DFT results

Crystal, Space group, System, Functional, Remark, Formation energy with Fermi level in mid gap [eV]
HgCd3S4, P-43m, "Cd on Hg's site, in the growth that favours it most", r2SCAN+rVV10 with HSE06 band edges, -, -0.09
SrGe2P2, P42mc, "oxygen incorporated on the phosphorus sublattice, in the growth that favours it most", r2SCAN with HSE06 band edges, -, 2.28
CaYCuTeSe2, Cmcm, "F on Se's site, in the growth that favours it most", r2SCAN+rVV10 with HSE06 band edges, -, 1.90
PtGeSe, Pca21, "selenium vacancy, in the growth that favours it most", r2SCAN with HSE06 band edges, -, 1.82
ordered Mg0.5Cd0.5O, R-3m, "indium incorporated on the cadmium sublattice, in the growth that favours it most", r2SCAN with HSE06 band edges, -, -0.91
tetragonal LaOF, -, "oxygen vacancy, in the growth that favours it most", r2SCAN with HSE06 band edges, further charges may be stable, -1.11
VZn2BiO6, P-1, "hydrogen at an interstitial site, in the growth that favours it most", r2SCAN with HSE06 band edges, -, 0.44
AgNa3O2, Ibam, "silver vacancy, in the growth that favours it most", r2SCAN with HSE06 band edges, further charges may be stable, 0.70